DFT results

Crystal	Space group	Method	Result
HfAlN2F	P-6m2	PBE	unit cell volume 58.40 Å³; number of formula units Z 1; volume per atom 11.68 Å³
ZnGeP2O8	C2/m	r2SCAN+rVV10	unit cell volume (24 atoms) 251.3 Å³; volume per atom 10.47 Å³
ZnLuCa	I4mm	HSE06	unit-cell volume 166.3 Å³; number of formula units Z 2; volume per atom 27.72 Å³
ZnCdTe2	P3m1	LDA	unit cell volume 121.4 Å³; number of formula units Z 1
potassium plumbite	Immm	PBEsol	unit cell volume (Z = 2) 224.2 Å³
Co3FeP4O16	Pm	r2SCAN+U	unit-cell volume 270.0 Å³; number of atoms in the cell 24; volume per atom 11.25 Å³
Ga4B3N6As	R3m	PET-OMat-S (machine-learned potential)	unit cell volume (hexagonal axes, Z = 3) 436.8 Å³
GaIn4P5	I-4	PBEsol	cell volume 484.5 Å³; number of formula units Z 2; volume per atom 24.23 Å³
CuFe	P4/mmm	PBE	conventional cell volume (Z = 1) 24.00 Å³; volume per atom 12.00 Å³
Li3SbSe4	I4/mmm	r2SCAN	volume of the unit cell (16 atoms) 329.0 Å³
ZnTi2La	P4mm	AM05	volume of the unit cell 79.66 Å³; number of atoms in the cell 4
hexagonal tungsten trioxide	P6/mmm	PBE	unit cell volume (12 atoms) 184.6 Å³
lead(II) oxide	Fm-3m	HSE06	unit cell volume 141.3 Å³; number of formula units Z 4
InBi2O4F	P4/mmm	r2SCAN	cell volume V 118.7 Å³; number of formula units Z 1; volume per atom 14.84 Å³
Ag2Mo3O12Se	P2_1/c	r2SCAN	unit cell volume 1007 Å³; number of formula units Z 4
TaThN3	Pnma	r2SCAN	volume of the conventional unit cell 262.2 Å³; number of atoms in the cell 20; volume per atom 13.11 Å³
Ag3Cu5Ti	Imm2	PBEsol	conventional cell volume 247.7 Å³; number of formula units Z 2; volume per atom 13.76 Å³
bcc platinum	-	AM05	cell volume (2 atoms) 30.19 Å³
Li2CoBeP2	P-4m2	r2SCAN	unit cell volume 76.44 Å³; number of atoms in the cell 6
Fe2CrHf	P4/mmm	PW91	volume of the unit cell 52.75 Å³; number of atoms in the cell 4
hexagonal SnTi3	-	GAM	cell volume V 143.2 Å³; number of formula units Z 2
Ga2AlAs3	P3m1	PBEsol	volume of the conventional unit cell (6 atoms) 136.7 Å³
C4H8N10O8	P-1	rVV10	unit cell volume (30 atoms) 289.6 Å³; volume per atom 9.653 Å³
TiHfPb2O6	Amm2	PBE+U	cell volume 275.6 Å³; number of formula units Z 2
Co2CaB2	I4/mmm	r2SCAN	volume of the unit cell (10 atoms) 123.7 Å³
Ag4Zn2Si2Se5S3	P1	r2SCAN	cell volume V 366.0 Å³; number of atoms in the cell 16
MoZrN2	P-6m2	SevenNet-l3i5 (machine-learned potential)	cell volume V 44.71 Å³; number of atoms in the cell 4
PtZrSi4	Amm2	PBEsol	conventional cell volume 182.8 Å³; number of atoms in the cell 12
B2 ruthenium monosilicide	-	PBE	unit cell volume 25.34 Å³; number of atoms in the cell 2
Al9Rh2	P2_1/c	SevenNet-0 (machine-learned potential)	cell volume V 358.0 Å³; number of formula units Z 2; volume per atom 16.27 Å³
keatite (silica)	P4_32_12	Vashishta (force field)	unit cell volume 490.9 Å³; number of formula units Z 12
ordered ZrCu2Si1.5Ge0.5	Amm2	r2SCAN+SOC	cell volume 290.6 Å³; number of atoms in the cell 20